First-principles data

Ca$_2$Ga$_2$Se$_2$S$_3$ in P1, No. 1 | HSE06 | volume of the unit cell: 454.5 Å³ | number of atoms in the cell: 18